Calculated properties

compound	symmetry	functional	remark	net magnetic moment [μB/atom]
strontium selenogallate (SrGa$_{2}$Se$_{4}$)	Ama2	r2SCAN+D3	-	0.00
BaCuO2	I4/mmm	r²SCAN	-	0.00
Nd$_{5}$Fe$_{4}$Ni$_{15}$B$_{6}$	P6/mmm	r²SCAN	4f moments left out; the magnetic order is undecided	0.00
NaTa$_{3}$N$_{5}$	Cmcm	PBE	-	0.00
Ta2WRe	Fm-3m	r²SCAN	-	0.00
TiCoCuSn	F$\bar{4}$3m	r²SCAN	-	0.00
beryllium diphosphate (Be$_{2}$P$_{2}$O$_{7}$)	C2/m	r2SCAN+rVV10	-	0.00
RbBaBO$_{3}$	C2/m	r²SCAN	-	0.00
Ba$_{4}$Pd$_{11}$Cd$_{2}$H$_{2}$	R$\bar{3}$m	r²SCAN	-	0.00
RbMgBO$_{3}$	P2$_{1}$3	HSE06	-	0.00
LiVWCl$_{6}$	R3	r2SCAN+U	the magnetic order is undecided	0.67
TlInSeS	P6$_{3}$mc	r2SCAN+rVV10	-	0.00